First-principles data

Q: What does DFT-r2SCAN give for AgAuIn8 (C222)?
A: The conventional cell volume (Z = 2) is 501.5 Å³.

Task: estimate the rVV10 result for AuTeI (P21/c).
Answer: cell volume V 405.7 Å³ and number of formula units Z 4

Q: What does SevenNet-0 (machine-learned potential) give for Sr2ZrNbO6 (P4/mmm)?
A: The volume of the unit cell (Z = 1) is 142.6 Å³ and the volume per atom is 14.26 Å³.

Q: What does PBE+U give for Rb3VO3 (P21/c)?
A: The cell volume is 607.6 Å³ and the number of atoms in the cell is 28.